{"formula": "Pb₂Sn₃HgTe₆", "sg": "Cm", "xc": "DFT-r2SCAN", "unit cell volume [Å³]": 779.2, "number of atoms in the cell": 24}
{"formula": "TaWAu", "sg": "P4/mmm", "xc": "DFT-r2SCAN", "unit cell volume (12 atoms) [Å³]": 202.2, "volume per atom [Å³]": 16.85}
{"formula": "Ir16Si9", "sg": "Fm-3m", "xc": "DFT-PBEsol", "unit cell volume (Z = 4) [Å³]": 1433}
{"formula": "Ca3Cd2As4", "sg": "C2/m", "xc": "DFT-HSE06", "unit cell volume [Å³]": 438.9, "number of atoms in the cell": 18}
{"formula": "NbPd₅Si", "sg": "P4/mmm", "xc": "DFT-PBEsol", "unit cell volume [Å³]": 105.0, "number of atoms in the cell": 7}
{"formula": "Cd₂AsCl", "sg": "R3m", "xc": "PBE+D3(BJ)", "unit cell volume (hexagonal axes) [Å³]": 353.8, "number of atoms in the cell": 12}
{"formula": "Zn₂PtO₄", "sg": "P1", "xc": "DFT-r2SCAN", "unit cell volume [Å³]": 627.2, "number of atoms in the cell": 56}
{"formula": "LaCu₂InO₅", "sg": "Pna2₁", "xc": "DFT-r2SCAN", "unit cell volume (36 atoms) [Å³]": 484.2}